DFT results

According to r2SCAN, Ce3W2N6 (space group I4/mmm) has a DOS at the Fermi level (SOC included) of 0.54 per eV per atom.
According to r2SCAN+rVV10 shifted to the HSE06 gap, C9H11AlO2S (space group P-1) has a n∞ of 1.71, an electronic contribution to the dielectric constant of 2.94, a refractive index n (λ = 589 nm) of 1.75, a long-wavelength refractive-index anisotropy of 0.197, a refractive-index anisotropy at 589 nm of 0.217 and a Vd of 29.
According to r2SCAN with HSE06 band edges, Fe_{Cu} in Cu2HgIn2S5 (space group Cm) (Wyckoff position 2a at (0, 0, 0), chemical potentials most favourable to the defect) (remark: further charges may be stable) has a midgap formation energy of 0.46 eV.
At the r2SCAN+rVV10 level, the Mg(10-10)/Cu2HgSiSe4(110) interface (remark: this method failed a lab check: work of separation) shows a work of interfacial separation of 0.94 J m-2.